With DFT-PBEsol, we obtain for orthorhombic ScGaAlN3 in #44 a softest optical mode frequency at q = 0 (negative if unstable) of 161.6 cm-1, a mean high-frequency relative permittivity of 7.916, a lattice thermal conductivity at 300 K, averaged over x, y and z of 7.940 W m-1 K-1, a mean κ_lat of the monoisotopic crystal at T = 300 K of 7.955 W m-1 K-1 and a directionally averaged long-wavelength refractive index of 2.813. With DFT-HSE06, we obtain for tetragonal HfCr2N in #129 (in the HfV2N lattice) a softest optical mode frequency at q = 0 (negative if unstable) of -159.0 cm-1. Calculations on rhombohedral ordered MgS0.25Te0.75 in #160 with DFT-r2SCAN yield a softest optical mode frequency at q = 0 (negative if unstable) of 32.90 cm-1, a mean high-frequency relative permittivity of 4.748, a directionally averaged long-wavelength refractive index of 2.179 and a refractive index difference ne − no of -0.009. With DFT-PBEsol, we obtain for monoclinic PbGeSi4 in #8 a softest optical mode frequency at q = 0 (negative if unstable) of 56.09 cm-1, a lattice thermal conductivity at 300 K, averaged over x, y and z of 19.45 W m-1 K-1 and a mean κ_lat of the monoisotopic crystal at T = 300 K of 20.04 W m-1 K-1.